First-principles data

formula & symmetry & theory & density of states within about 0.4 eV of the Fermi level [states/eV per atom] & spin polarisation near the Fermi level [%] & largest spin moment on one atom [μB] \\
\hline
FeTa & Pm-3m, no. 221 & PBEsol & 0.818 & 56.86 & 1.093 \\